Simulation summary

compound, symmetry, system, functional, remark, result
double perovskite NaLa2TaO6, -, holes, HSE06+SOC, -, Seebeck coefficient S at T = 600 K and doping concentration 1e+18 cm⁻³ 806 uV/K; Seebeck coefficient S at T = 600 K and doping concentration 1e+19 cm⁻³ 608 uV/K; Seebeck coefficient S at T = 600 K and doping concentration 1e+20 cm⁻³ 410 uV/K; Seebeck coefficient S at T = 600 K and doping concentration 1e+21 cm⁻³ 211 uV/K
ScSeS, P-1, negative charge carriers (e⁻), r²SCAN+SOC, "The undoped crystal's own electrons and holes change the coefficient by 10 μV/K or more up to 10¹⁸ per cm³ at 900 K, and the second set's often at heavier doping and lower temperature too. Those values hang on the gap, and on giving electrons and holes the same relaxation time. r2SCAN usually makes a gap too narrow. HSE06 gives these bands a gap of 1.94 eV", Seebeck coefficient S at T = 600 K and doping concentration 1e+18 cm⁻³ -703 uV/K; Seebeck coefficient S at T = 600 K and doping concentration 1e+19 cm⁻³ -505 uV/K; Seebeck coefficient S at T = 600 K and doping concentration 1e+20 cm⁻³ -307 uV/K; Seebeck coefficient S at T = 600 K and doping concentration 1e+21 cm⁻³ -108 uV/K
K3BAs2, C2/c, electrons, HSE06+SOC, -, Seebeck coefficient S at T = 600 K and doping concentration 1e+18 cm⁻³ -630 uV/K; Seebeck coefficient S at T = 600 K and doping concentration 1e+19 cm⁻³ -433 uV/K; Seebeck coefficient S at T = 600 K and doping concentration 1e+20 cm⁻³ -246 uV/K; Seebeck coefficient S at T = 600 K and doping concentration 1e+21 cm⁻³ -84 uV/K
CuInS2, Pna21, holes, r²SCAN+SOC, "The undoped crystal's own electrons and holes change the coefficient by 10 μV/K or more up to 10¹⁹ per cm³ at 600 K and up to 10²⁰ at 900 K, and the second set's often at heavier doping and lower temperature too. Those values, of which some even have their sign reversed, hang on the gap, and on giving electrons and holes the same relaxation time. r2SCAN usually makes a gap too narrow. HSE06 gives these bands a gap of 1.21 eV", Seebeck coefficient S at T = 600 K and doping concentration 1e+18 cm⁻³ -102 uV/K; Seebeck coefficient S at T = 600 K and doping concentration 1e+19 cm⁻³ 456 uV/K; Seebeck coefficient S at T = 600 K and doping concentration 1e+20 cm⁻³ 304 uV/K; Seebeck coefficient S at T = 600 K and doping concentration 1e+21 cm⁻³ 131 uV/K
Ba2Sb2O2Se3, C2/m, negative charge carriers (e⁻), HSE06+SOC, -, Seebeck coefficient S at T = 600 K and doping concentration 1e+18 cm⁻³ -618 uV/K; Seebeck coefficient S at T = 600 K and doping concentration 1e+19 cm⁻³ -420 uV/K; Seebeck coefficient S at T = 600 K and doping concentration 1e+20 cm⁻³ -220 uV/K; Seebeck coefficient S at T = 600 K and doping concentration 1e+21 cm⁻³ -26 uV/K
SbTe, P-3m1, holes, HSE06+SOC, -, Seebeck coefficient S at T = 600 K and doping concentration 1e+18 cm⁻³ 62 uV/K; Seebeck coefficient S at T = 600 K and doping concentration 1e+19 cm⁻³ 72 uV/K; Seebeck coefficient S at T = 600 K and doping concentration 1e+20 cm⁻³ 86 uV/K
CaBi2O4, Imma, negative charge carriers (e⁻), r²SCAN+SOC, -, Seebeck coefficient S at T = 600 K and doping concentration 1e+18 cm⁻³ -658 uV/K; Seebeck coefficient S at T = 600 K and doping concentration 1e+19 cm⁻³ -460 uV/K; Seebeck coefficient S at T = 600 K and doping concentration 1e+20 cm⁻³ -268 uV/K; Seebeck coefficient S at T = 600 K and doping concentration 1e+21 cm⁻³ -102 uV/K
CaP3, P-1, holes, r²SCAN+SOC, "The undoped crystal's own electrons and holes change the coefficient by 10 μV/K or more up to 10¹⁹ per cm³ at 300 K, up to 10²⁰ at 600 K and up to 10²⁰ at 900 K, and the second set's often at heavier doping and lower temperature too. Those values, of which some even have their sign reversed, hang on the gap, and on giving electrons and holes the same relaxation time. r2SCAN usually makes a gap too narrow. HSE06 gives these bands a gap of 0.33 eV", Seebeck coefficient S at T = 600 K and doping concentration 1e+18 cm⁻³ 8 uV/K; Seebeck coefficient S at T = 600 K and doping concentration 1e+19 cm⁻³ 63 uV/K; Seebeck coefficient S at T = 600 K and doping concentration 1e+20 cm⁻³ 154 uV/K; Seebeck coefficient S at T = 600 K and doping concentration 1e+21 cm⁻³ 56 uV/K
Sr2PtTiO6, I4/m, holes, HSE06+SOC, -, Seebeck coefficient S at T = 600 K and doping concentration 1e+18 cm⁻³ 785 uV/K; Seebeck coefficient S at T = 600 K and doping concentration 1e+19 cm⁻³ 587 uV/K; Seebeck coefficient S at T = 600 K and doping concentration 1e+20 cm⁻³ 389 uV/K; Seebeck coefficient S at T = 600 K and doping concentration 1e+21 cm⁻³ 197 uV/K
ordered HgSe0.25S0.75, Pmn21, negative charge carriers (e⁻), r²SCAN+SOC, "The undoped crystal's own electrons and holes change the coefficient by 10 μV/K or more up to 10¹⁸ per cm³ at 300 K, up to 10¹⁹ at 600 K and up to 10¹⁹ at 900 K, and the second set's often at heavier doping and lower temperature too. Those values hang on the overlap, and on giving electrons and holes the same relaxation time. r2SCAN can close a real gap", Seebeck coefficient S at T = 600 K and doping concentration 1e+18 cm⁻³ -63 uV/K; Seebeck coefficient S at T = 600 K and doping concentration 1e+19 cm⁻³ -76 uV/K
langasite-type La3Zn3Ge2SbO14, -, negative charge carriers (e⁻), r²SCAN+SOC, -, Seebeck coefficient S at T = 600 K and doping concentration 1e+18 cm⁻³ -486 uV/K; Seebeck coefficient S at T = 600 K and doping concentration 1e+19 cm⁻³ -290 uV/K; Seebeck coefficient S at T = 600 K and doping concentration 1e+20 cm⁻³ -119 uV/K
Sn2TeS6, P-31m, holes, r²SCAN+SOC, "The undoped crystal's own electrons and holes change the coefficient by 10 μV/K or more up to 10¹⁸ per cm³ at 900 K, and the second set's often at heavier doping and lower temperature too. Those values hang on the gap, and on giving electrons and holes the same relaxation time. r2SCAN usually makes a gap too narrow. HSE06 gives these bands a gap of 1.36 eV", Seebeck coefficient S at T = 600 K and doping concentration 1e+18 cm⁻³ 630 uV/K; Seebeck coefficient S at T = 600 K and doping concentration 1e+19 cm⁻³ 432 uV/K; Seebeck coefficient S at T = 600 K and doping concentration 1e+20 cm⁻³ 240 uV/K; Seebeck coefficient S at T = 600 K and doping concentration 1e+21 cm⁻³ 90 uV/K
BeGeSb2, I-42d, holes, r²SCAN+SOC, "The undoped crystal's own electrons and holes change the coefficient by 10 μV/K or more up to 10¹⁹ per cm³ at 300 K, up to 10¹⁹ at 600 K and up to 10²⁰ at 900 K, and the second set's often at heavier doping and lower temperature too. Those values hang on the gap, and on giving electrons and holes the same relaxation time. r2SCAN usually makes a gap too narrow. HSE06 gives these bands a gap of 0.36 eV", Seebeck coefficient S at T = 600 K and doping concentration 1e+18 cm⁻³ 32 uV/K; Seebeck coefficient S at T = 600 K and doping concentration 1e+19 cm⁻³ 84 uV/K; Seebeck coefficient S at T = 600 K and doping concentration 1e+20 cm⁻³ 120 uV/K
LaHO, P4/nmm, holes, HSE06+SOC, -, Seebeck coefficient S at T = 600 K and doping concentration 1e+18 cm⁻³ 571 uV/K; Seebeck coefficient S at T = 600 K and doping concentration 1e+19 cm⁻³ 374 uV/K; Seebeck coefficient S at T = 600 K and doping concentration 1e+20 cm⁻³ 187 uV/K
antifluorite Mg2Ge, Fm-3m, electrons, r²SCAN+SOC, "The undoped crystal's own electrons and holes change the coefficient by 10 μV/K or more up to 10¹⁹ per cm³ at 600 K and up to 10¹⁹ at 900 K, and the second set's often at heavier doping and lower temperature too. Those values hang on the gap, and on giving electrons and holes the same relaxation time. r2SCAN usually makes a gap too narrow. HSE06 gives these bands a gap of 0.44 eV", Seebeck coefficient S at T = 600 K and doping concentration 1e+18 cm⁻³ -208 uV/K; Seebeck coefficient S at T = 600 K and doping concentration 1e+19 cm⁻³ -313 uV/K; Seebeck coefficient S at T = 600 K and doping concentration 1e+20 cm⁻³ -152 uV/K; Seebeck coefficient S at T = 600 K and doping concentration 1e+21 cm⁻³ -62 uV/K
Pd5SnSi, P4/mmm, holes, r²SCAN+SOC, "The undoped crystal's own electrons and holes change the coefficient by 10 μV/K or more up to 10²⁰ per cm³ at 300 K, up to 10²¹ at 600 K and up to 10²¹ at 900 K, and the second set's often at heavier doping and lower temperature too. Those values hang on the overlap, and on giving electrons and holes the same relaxation time", Seebeck coefficient S at T = 600 K and doping concentration 1e+18 cm⁻³ 7 uV/K; Seebeck coefficient S at T = 600 K and doping concentration 1e+19 cm⁻³ 7 uV/K; Seebeck coefficient S at T = 600 K and doping concentration 1e+20 cm⁻³ 8 uV/K; Seebeck coefficient S at T = 600 K and doping concentration 1e+21 cm⁻³ 14 uV/K
ordered Mg0.2Cd0.8O, I4/m, negative charge carriers (e⁻), HSE06+SOC, -, Seebeck coefficient S at T = 600 K and doping concentration 1e+18 cm⁻³ -378 uV/K; Seebeck coefficient S at T = 600 K and doping concentration 1e+19 cm⁻³ -190 uV/K; Seebeck coefficient S at T = 600 K and doping concentration 1e+20 cm⁻³ -60 uV/K
paralstonite Ba0.5Ca0.5CO3, -, negative charge carriers (e⁻), HSE06+SOC, -, Seebeck coefficient S at T = 600 K and doping concentration 1e+18 cm⁻³ -584 uV/K; Seebeck coefficient S at T = 600 K and doping concentration 1e+19 cm⁻³ -387 uV/K; Seebeck coefficient S at T = 600 K and doping concentration 1e+20 cm⁻³ -198 uV/K; Seebeck coefficient S at T = 600 K and doping concentration 1e+21 cm⁻³ -50 uV/K
Li6TeO6, R-3, holes, r²SCAN+SOC, "The holes are so heavy that they may hop rather than move in bands, which the calculation assumes", Seebeck coefficient S at T = 600 K and doping concentration 1e+18 cm⁻³ 857 uV/K; Seebeck coefficient S at T = 600 K and doping concentration 1e+19 cm⁻³ 659 uV/K; Seebeck coefficient S at T = 600 K and doping concentration 1e+20 cm⁻³ 460 uV/K; Seebeck coefficient S at T = 600 K and doping concentration 1e+21 cm⁻³ 259 uV/K
ordered SrSe0.25S0.75, P4/mmm, negative charge carriers (e⁻), HSE06+SOC, -, Seebeck coefficient S at T = 600 K and doping concentration 1e+18 cm⁻³ -581 uV/K; Seebeck coefficient S at T = 600 K and doping concentration 1e+19 cm⁻³ -384 uV/K; Seebeck coefficient S at T = 600 K and doping concentration 1e+20 cm⁻³ -195 uV/K; Seebeck coefficient S at T = 600 K and doping concentration 1e+21 cm⁻³ -56 uV/K
SrPt3Al2, P6/mmm, holes, HSE06+SOC, -, Seebeck coefficient S at T = 600 K and doping concentration 1e+18 cm⁻³ 0 uV/K; Seebeck coefficient S at T = 600 K and doping concentration 1e+19 cm⁻³ 0 uV/K; Seebeck coefficient S at T = 600 K and doping concentration 1e+20 cm⁻³ 1 uV/K; Seebeck coefficient S at T = 600 K and doping concentration 1e+21 cm⁻³ 4 uV/K
CaSc2Te4, P2/m, negative charge carriers (e⁻), HSE06+SOC, -, Seebeck coefficient S at T = 600 K and doping concentration 1e+18 cm⁻³ -528 uV/K; Seebeck coefficient S at T = 600 K and doping concentration 1e+19 cm⁻³ -363 uV/K; Seebeck coefficient S at T = 600 K and doping concentration 1e+20 cm⁻³ -188 uV/K; Seebeck coefficient S at T = 600 K and doping concentration 1e+21 cm⁻³ -70 uV/K
Bi4SnS7, P-3m1, negative charge carriers (e⁻), r²SCAN+SOC, "The undoped crystal's own electrons and holes change the coefficient by 10 μV/K or more up to 10¹⁸ per cm³ at 300 K, up to 10¹⁹ at 600 K and up to 10¹⁹ at 900 K, and the second set's often at heavier doping and lower temperature too. Those values hang on the gap, and on giving electrons and holes the same relaxation time. r2SCAN usually makes a gap too narrow. HSE06 gives these bands a gap of 0.50 eV", Seebeck coefficient S at T = 600 K and doping concentration 1e+18 cm⁻³ -145 uV/K; Seebeck coefficient S at T = 600 K and doping concentration 1e+19 cm⁻³ -168 uV/K; Seebeck coefficient S at T = 600 K and doping concentration 1e+20 cm⁻³ -84 uV/K
CrO3, Ama2, holes, HSE06+SOC, -, Seebeck coefficient S at T = 600 K and doping concentration 1e+18 cm⁻³ 802 uV/K; Seebeck coefficient S at T = 600 K and doping concentration 1e+19 cm⁻³ 603 uV/K; Seebeck coefficient S at T = 600 K and doping concentration 1e+20 cm⁻³ 405 uV/K; Seebeck coefficient S at T = 600 K and doping concentration 1e+21 cm⁻³ 209 uV/K
InGaO2, R-3m, electrons, r²SCAN+SOC, "The undoped crystal's own electrons and holes change the coefficient by 10 μV/K or more up to 10²⁰ per cm³ at 300 K, up to 10²⁰ at 600 K and up to 10²⁰ at 900 K, and the second set's often at heavier doping and lower temperature too. Those values, of which some even have their sign reversed, hang on the overlap, and on giving electrons and holes the same relaxation time. r2SCAN can close a real gap. HSE06 gives these bands a gap of 0.05 eV", Seebeck coefficient S at T = 600 K and doping concentration 1e+18 cm⁻³ 44 uV/K; Seebeck coefficient S at T = 600 K and doping concentration 1e+19 cm⁻³ 39 uV/K; Seebeck coefficient S at T = 600 K and doping concentration 1e+20 cm⁻³ -25 uV/K; Seebeck coefficient S at T = 600 K and doping concentration 1e+21 cm⁻³ -76 uV/K
Sr5Ge2N6, C2/c, holes, HSE06+SOC, -, Seebeck coefficient S at T = 600 K and doping concentration 1e+18 cm⁻³ 682 uV/K; Seebeck coefficient S at T = 600 K and doping concentration 1e+19 cm⁻³ 484 uV/K; Seebeck coefficient S at T = 600 K and doping concentration 1e+20 cm⁻³ 288 uV/K; Seebeck coefficient S at T = 600 K and doping concentration 1e+21 cm⁻³ 109 uV/K
langasite-type Sr3Ga3TaSi2O14, -, holes, HSE06+SOC, -, Seebeck coefficient S at T = 600 K and doping concentration 1e+18 cm⁻³ 790 uV/K; Seebeck coefficient S at T = 600 K and doping concentration 1e+19 cm⁻³ 592 uV/K; Seebeck coefficient S at T = 600 K and doping concentration 1e+20 cm⁻³ 393 uV/K; Seebeck coefficient S at T = 600 K and doping concentration 1e+21 cm⁻³ 193 uV/K
ordered AgGa0.5Al0.5Se2, I-4, negative charge carriers (e⁻), HSE06+SOC, -, Seebeck coefficient S at T = 600 K and doping concentration 1e+18 cm⁻³ -342 uV/K; Seebeck coefficient S at T = 600 K and doping concentration 1e+19 cm⁻³ -160 uV/K; Seebeck coefficient S at T = 600 K and doping concentration 1e+20 cm⁻³ -49 uV/K
SnICl, Pnma, negative charge carriers (e⁻), r²SCAN+SOC, -, Seebeck coefficient S at T = 600 K and doping concentration 1e+18 cm⁻³ -616 uV/K; Seebeck coefficient S at T = 600 K and doping concentration 1e+19 cm⁻³ -419 uV/K; Seebeck coefficient S at T = 600 K and doping concentration 1e+20 cm⁻³ -228 uV/K; Seebeck coefficient S at T = 600 K and doping concentration 1e+21 cm⁻³ -85 uV/K
AgCNH2S2, I-42d, holes, r²SCAN+SOC, -, Seebeck coefficient S at T = 600 K and doping concentration 1e+18 cm⁻³ 787 uV/K; Seebeck coefficient S at T = 600 K and doping concentration 1e+19 cm⁻³ 588 uV/K; Seebeck coefficient S at T = 600 K and doping concentration 1e+20 cm⁻³ 390 uV/K; Seebeck coefficient S at T = 600 K and doping concentration 1e+21 cm⁻³ 192 uV/K
Zr2TlC MAX phase, -, negative charge carriers (e⁻), HSE06+SOC, -, Seebeck coefficient S at T = 600 K and doping concentration 1e+18 cm⁻³ 10 uV/K; Seebeck coefficient S at T = 600 K and doping concentration 1e+19 cm⁻³ 10 uV/K; Seebeck coefficient S at T = 600 K and doping concentration 1e+20 cm⁻³ 10 uV/K; Seebeck coefficient S at T = 600 K and doping concentration 1e+21 cm⁻³ 10 uV/K
Mg2C, Fm-3m, holes, r²SCAN+SOC, "The undoped crystal's own electrons and holes change the coefficient by 10 μV/K or more up to 10¹⁸ per cm³ at 900 K, and the second set's often at heavier doping and lower temperature too. Those values hang on the gap, and on giving electrons and holes the same relaxation time. r2SCAN usually makes a gap too narrow. HSE06 gives these bands a gap of 1.39 eV", Seebeck coefficient S at T = 600 K and doping concentration 1e+18 cm⁻³ 769 uV/K; Seebeck coefficient S at T = 600 K and doping concentration 1e+19 cm⁻³ 571 uV/K; Seebeck coefficient S at T = 600 K and doping concentration 1e+20 cm⁻³ 373 uV/K; Seebeck coefficient S at T = 600 K and doping concentration 1e+21 cm⁻³ 182 uV/K